Calculated properties

[DD-RSH-CAM] SnS2 (tin(IV) sulfide) [Fd-3m], niobium replacing tin (remark: further charges may be stable): (+1/0) CTL above the VBM = 1.41 eV, (+1/0) CTL below the CBM = 1.10 eV, (0/-1) CTL above the VBM = 1.83 eV, (0/-1) CTL below the CBM = 0.68 eV
[PBEsol, with the gap widened to HSE06's] hexagonal InGaO3: high-frequency dielectric constant with the band gap corrected to the HSE06 value = 4.0, ε_static (Eg widened to the HSE06 value) = 12.3
[r2SCAN+rVV10] Im-3m Nb(110) on P2/c InTaO4(010) (remark: this method failed a lab check: work of separation): separation work = 2.80 J/m^2
[r2SCAN] SrCu4Al2 [I4/mcm]: n(Cu 3d) per atom summed over filled states = 9.8, copper 3d band centre (filled states only, Fermi level at zero) = -3.33 eV, n(Al 3p) per atom summed over filled states = 2.8, aluminum 3p band centre (filled states only, Fermi level at zero) = -2.80 eV